DFT results

With r2SCAN+U+rVV10, we obtain for Fe₂InBr₆Cl₂ in P1 an effective mass of holes in the a direction of 2.2 m0.

With HSE06 + SOC, we obtain for an InP₀.₅₆₂₅As₀.₄₃₇₅/InSb₀.₁₈₇₅P₀.₈₁₂₅ heterostructure on a (001) GaSb substrate a band offset CBM(InP₀.₈₁₂₅Sb₀.₁₈₇₅) − CBM(InAs₀.₄₃₇₅P₀.₅₆₂₅) of 0.132 eV, a band offset VBM(InAs₀.₄₃₇₅P₀.₅₆₂₅) − VBM(InP₀.₈₁₂₅Sb₀.₁₈₇₅) of -0.119 eV, a computed band gap Eg of InP0.5625As0.4375 of 0.645 eV and a computed band gap Eg of InSb0.1875P0.8125 of 0.658 eV.

Calculations on the point defect Nb_Cu in Cu₆NbVTe₈ in P4̄2m (2e site (0.5, 0, 0)) with HSE06 (remark: further charges may be stable) yield a (+1/0) donor level above the valence band of 0.43 eV, a (+1/0) donor level below the conduction band of 0.92 eV, a (0/-1) acceptor level above the valence band of 1.14 eV and a (0/-1) acceptor level below the conduction band of 0.22 eV.

Calculations on amorphous zinc silicon tungsten oxide (Zn₀.₅₅Si₀.₂₈W₀.₁₇O₁.₆₂) with r2SCAN with HSE06's shift (remark: a learned potential made the glass) yield a computed E_Tauc of 4.33 eV and a n (λ = 633 nm) of 1.828.

With r²SCAN, we obtain for Sr2Au3In6 in P-62m a (ρλ)_max (worst transport axis) of 39.5 ×10⁻¹⁶ Ω m².

With r²SCAN, we obtain for AgPt₂S₃ in P3̄m1 a Pugh's ratio B/G of 2.90, a vl of 3.42 km s⁻¹, a transverse elastic wave velocity vt of 1.66 km s⁻¹, an average sound velocity of 1.87 km s⁻¹, a Debye temperature TD of 209 K and a glass limit of κ_lat of 0.53 W/(m K).

Calculations on the (110) surface of foordite (SnNb₂O₆) with r²SCAN yield a surface energy of 0.69 J m⁻².

Calculations on Sc₄Co₂NiIr in R3̄m with r²SCAN yield an ε′(633 nm) of 1.5 and an absorptive part ε2 of the complex permittivity for 633 nm light of 15.

With r2SCAN+U shifted to the HSE06 gap, we obtain for Tl₃FeF₆ in P2₁/c an index of refraction along a at a wavelength of 589 nm of 1.86, a RI (λ = 589 nm, ⊥ ab plane) of 1.90 and an index of refraction for b-polarized light (589 nm) of 1.93.

With r²SCAN, we obtain for TcMn6Os in Amm2 a maximum local moment m_max of 3.55 Bohr magnetons, a saturation magnetic polarisation Js of 0.68 T and an abs(P(EF)) of 36 %.

With r2SCAN+D4, we obtain for a 2D sheet of SrTl₂O₂ in R3̄m (2L) an energy of cleavage of 0.29 J m⁻².

Calculations on NiTiTeO₆ in P3̄1c with r2SCAN+U yield a bulk modulus of 150 GPa.

Calculations on SrSmCuS₃ (100) in Pnma (outermost layer S, subsurface Sm and S, from the bulk band edges) with HSE06 (remark: 4f levels left out) yield an E_vac − E_CBM of 3.70 eV.

Calculations on Pb₂ZnTeO₆ in C2/m with r²SCAN yield an energy above the convex hull of 33 meV atom⁻¹, a cohesive energy of 3.94 eV/atom, a density of 9.07 g/cm^3 and a ΔHf (incl. SOC) of -1.223 eV/atom.

Calculations on CaPtGa4 in Cmcm with r²SCAN yield a Fermi-level density of states of 0.28 per eV per atom.

With rev-vdW-DF2, we obtain for Na₂La₂AsCl₅ in I4/mmm a formation energy per atom of -1.93 eV/atom.

With r2SCAN+rVV10 shifted to the HSE06 gap, we obtain for RbTlSe₃ in Cmc2₁ an index of refraction along a at a wavelength of 589 nm of 3.50, an index of refraction for b-polarized light (589 nm) of 2.69 and a refractive index at 589 nm for light polarized along c of 3.21.

With r2SCAN+U+rVV10, we obtain for CsMnI₂Br in I4cm an energy above the convex hull of 59 meV atom⁻¹, a density of 4.60 g/cm^3 and a ΔHf (incl. SOC) of -1.315 eV/atom.

With LDA, we obtain for Mg₃CdS₄ in P4̄3m a formation energy per atom of -1.31 eV/atom.

With r²SCAN, we obtain for TiTa₅Sn₂ in P4̄m2 an absolute local spin moment on Ti including SOC of 0.41 Bohr magnetons.

Calculations on Y4ZnInO in Cmcm with r²SCAN yield a formation energy per atom of -1.16 eV/atom.

With r²SCAN, we obtain for CaWN₃ in C2/m a single-crystal elastic constant C46 of 12.3 GPa.

With r2SCAN+rVV10, we obtain for Sc₅GeTe₅ in C2/m a computed energy gap including spin-orbit interaction of 0.00 eV.

With r²SCAN, we obtain for Pb₄CdTe₃S₂ in Imm2 a CBM effective mass of 0.21 m0.